DFT (PBEsol) gives Sr3Ca3SnS8 (R-3m, rhombohedral) (-1.5% uniaxial strain along [11-20]) a softest optical mode frequency at q = 0 (negative if unstable) of 69.66 cm-1.
r2SCAN with HSE06 band edges gives a vacancy on the aluminum sublattice in In2AlN3 (Cmc2_1, orthorhombic) (remark: further charges may be stable) a (-1/-2) CTL above the VBM of 2.05 eV and a (-1/-2) CTL below the CBM of 0.01 eV.